Q: What does HSE give for PdRhO4 (Fdd2)?
A: The calculated band gap in one spin channel is 1.45 eV.

Q: What does HSE give for F6MoNa (C2/m, no. 12)?
A: The max abs(m) in Mo atomic spheres is 0.53 μB.

Task: estimate the r²SCAN result for a (0001)-oriented slab of Ru3Ta (about 9 Å thick, with Co for the outermost Ru).
Answer: average DOS within approximately ±0.2 eV of the Fermi level 0.877 states/eV per atom, spin polarisation near the Fermi level -19.33 % and largest atomic spin magnetic moment 1.750 μB

Q: What does r²SCAN give for CaGaF5 (C2/m)?
A: The mass per unit volume is 3.377 g/cc, the mean nearest-neighbour distance is 1.928 angstrom, the unit-cell edge length a is 7.530 angstrom, the length of lattice vector b is 8.105 angstrom, the c-axis length is 3.833 angstrom and the β (conventional cell) is 120.6 °.

Q: What does r2SCAN+rVV10 with HSE06 band edges give for P-3m1 MgO2H2(0001) on Fd-3m Ge(111)?
A: The ΔE_v (MgO2H2 relative to Ge) is -1.11 eV and the ΔE_c (MgO2H2 relative to Ge) is 4.76 eV.

Task: estimate the r²SCAN result for ScPd6Sb (P4/mmm).
Answer: V/N 16.0 Å^3/atom

Task: estimate the r2SCAN with HSE06 band edges result for nitrogen on the sulfur site (NS) in calcium indium sulfide (CaIn2S4) (Cccm, no. 66) (site 8l at 0.21 0.93 0, in the growth that favours it most) (remark: further charges may be stable).
Answer: formation energy at the VBM for charge state +3 1.49 eV, formation energy at the VBM for charge state +2 1.41 eV, formation energy at the VBM for charge state +1 2.11 eV, formation energy at the VBM for charge state 0 3.40 eV and formation energy at the VBM for charge state -1 4.63 eV

Task: estimate the r2SCAN+rVV10 result for LaTe2 (Pma2).
Answer: mean Bader effective charge Q_B of La 1.71 e and mean Bader effective charge Q_B of Te -0.86 e

Task: estimate the r²SCAN result for Cu4Ga2MnTi (P4/mmm, no. 123).
Answer: magnetic polarization J 0.45 T and P(E_F) 25 %

Q: What does HSE give for aluminum chloride oxide (AlOCl) (Pca2_1, no. 29)?
A: The calculated monolayer energy gap is 5.89 eV.

Q: What does rMS-RPBEl give for MgS2Ti6 (P-62m, no. 189)?
A: The average DOS within approximately ±0.2 eV of the Fermi level is 0.477 states/eV per atom.

Q: What does r²SCAN give for O12Sb2Zn7 (C2/c, no. 15)?
A: The energy above the hull (EAH) is 17 meV/atom, the crystal binding energy relative to isolated atoms is 3.97 eV atom⁻¹, the mass per unit volume is 6.23 g/cc and the E_form (SOC) is -1.609 eV atom⁻¹.

Task: estimate the r2SCAN+rVV10 result for the rock-salt MgO(100)/orthorhombic SrCaSi(100) interface.
Answer: work of separation (WoS) 0.43 J/m2, closest atomic contact across the interface 2.56 angstrom and potential step due to the interface dipole -0.50 eV

Q: What does r²SCAN give for Au3Ba2MgSn4 (P-4m2, no. 115)?
A: The principal component of the electric field gradient at the barium site is 5.59 ×10²¹ V/m², the asymmetry parameter of the electric field gradient at Ba is 0.03, the magnitude of the Ba quadrupole coupling constant is 31.9 MHz, the highest-frequency Ba NQR line is 15.9 MHz, the principal component of the electric field gradient at the magnesium site is -0.96 ×10²¹ V/m² and the asymmetry parameter of the electric field gradient at Mg is 0.00.

Task: estimate the r2SCAN shifted to the HSE06 gap result for ThRuH6 (R-3m).
Answer: static refractive index n(0) 2.77, ε_inf 7.67, index of refraction at 589 nm 2.94, Δn (long-wavelength limit) 0.049, refractive-index anisotropy at 589 nm 0.060 and Abbe coefficient 14

Task: estimate the r²SCAN result for a neutral Ru vacancy in B2 RuAl (Pm-3m) (Ru-rich).
Answer: formation energy of the unrelaxed defect 1.79 eV and total moment difference (final − initial) 0.0 μB

Task: estimate the GGA-PBEsol result for FeTa5 (P4/mmm, no. 123) (+1.2% biaxial strain in the (100) plane).
Answer: lowest optical phonon frequency at Γ (imaginary shown as negative) 62.14 cm⁻¹

Q: What does r²SCAN give for Ga3InPd4 (R3, no. 146)?
A: The interband imaginary permittivity ε″ at 0.5 eV is 44, the interband imaginary permittivity ε″ at 0.75 eV is 42, the interband imaginary permittivity ε″ at 1 eV is 23, the interband imaginary permittivity ε″ at 1.25 eV is 20, the interband imaginary permittivity ε″ at 1.5 eV is 21 and the interband imaginary permittivity ε″ at 2 eV is 29.

Task: estimate the r²SCAN result for InN2Sc (R-3m, no. 166).
Answer: V/N 12.0 Å^3/atom

Q: What does r²SCAN give for ReAlSn (I4mm)?
A: The mass per unit volume is 11.22 g/cc, the mean nearest-neighbour distance is 2.713 angstrom, the unit-cell edge length a is 3.374 angstrom, the c-axis length is 8.633 angstrom and the mean Sn-site bond distance (CN = 10) is 2.825 angstrom.

Q: What does HSE give for KMoP2O7 (P21/c)?
A: The ε_inf is 2.70, the index of refraction is 1.64, the birefringence δ is 0.037, the normal-incidence reflectivity from ε_∞ is 0.059 and the α_e is 13.4 Å³ per formula unit.

Task: estimate the MACE-MPA-0 (machine-learned potential) result for Li8TiSnO8 (Amm2).
Answer: isotropic shear modulus μ (Hill approximation) 42.21 GPa, VRH Young's modulus 107.9 GPa, Voigt-Reuss-Hill Poisson ratio ν_VRH 0.278, polycrystalline longitudinal sound velocity 6.742 km/s, transverse elastic wave velocity in the polycrystal 3.738 km/s and θ_D from elastic constants 562.8 K

Task: estimate the HSE result for ClI2U (Cmcm, no. 63).
Answer: calculated bandgap energy 1.73 eV

Task: estimate the r²SCAN result for HgS3SeZn3 (R3m, no. 160).
Answer: lowest optical phonon frequency at Γ (imaginary shown as negative) 27.08 cm⁻¹

Task: estimate the r2SCAN+rVV10 result for Br6RbSnTm (P312, no. 149) (remark: 4f levels left out).
Answer: energy above the hull (EAH) 31 meV/atom, mass per unit volume 4.18 g/cc and E_form (SOC) -1.652 eV atom⁻¹

Task: estimate the r2SCAN+rVV10 result for Fm-3m YH2(111) on P63mc AlN(0001)A, fit 2 (remark: this method failed a lab check: work of separation).
Answer: work of separation (WoS) 2.32 J/m2

Q: What does r²SCAN give for Al2Cu3Mg2 (R-3m, no. 166)?
A: The C11 is 173 GPa, the C12 is 70.7 GPa, the C13 is 43.0 GPa, the C33 is 123 GPa, the C44 is 50.4 GPa and the C14 is -19.7 GPa.

Q: What does r²SCAN give for Ag2Au (Immm, no. 71)?
A: The density of states at the Fermi level with spin-orbit coupling is 0.24 per eV per atom.

Task: estimate the r2SCAN+rVV10 result for Nb(110) on Ti-ended Ti2AlC(0001) (211 MAX structure).
Answer: interfacial cleavage energy 4.54 J/m2, adhesion work (no more than twice the surface energy of the metal) 4.54 J/m2, equilibrium contact angle 33.9 ° and equilibrium interface separation d_eq 2.50 angstrom

Q: What does r²SCAN give for In2O6PbRb2 (C2/m, no. 12)?
A: The conduction-band effective mass along b is 0.34 m₀, the electron mass 5° off the a-axis is 0.35 m₀ and the conduction-band effective mass at 5° from the normal to the (001) plane is 0.53 m₀.

Q: What does GGA-PBEsol give for Sr2MnZnO2S2 (P3m1)?
A: The net magnetization is 0.62 μB/atom.

Q: What does r²SCAN give for CuO8ScW2 (C2/c, no. 15)?
A: The effective hole mass along a direction tilted 11° from the normal to the b–c plane is 2.4 m₀, the effective mass of holes at 11° to the c-axis is 4.5 m₀ and the hole eff. mass (b direction) is 14 m₀.